PET-MAD-S 1.6 (machine-learned potential) gives NbRh₂Zn in P4/mmm (remark: without LO-TO splitting) a maximum zone-center phonon frequency (no LO-TO splitting) of 222 1/cm.

DFT-PBEsol gives disodium hexafluorotitanate in P6̄2m (fixed Na₂ZrF₆ cell) (remark: without LO-TO splitting) a maximum zone-center phonon frequency (no LO-TO splitting) of 486 1/cm.